DFT results

Mn3B (Cmcm)
functional: DFT (r2SCAN)
flat-surface solar absorptance: 42 %
daylight transmittance at a film thickness of 10 nm: 17 %
plasmonic figure of merit −ε′/ε″ at 300 nm: 0.163
R at 300 nm: 48 %